Calculated properties

PET-MAD, harmonic, on a structure that the potential relaxed and DFT didn't run on Nb8Si (space group C2/m, No. 12) finished: MLIP ratio of the top to the bottom of the first phonon gap (1 if gapless) = 1.39, zero-point vibrational energy (ZPVE) from a machine-learning interatomic potential = 31.8 meV atom⁻¹, S_vib (298 K, MLIP) = 295.2 J/(mol K)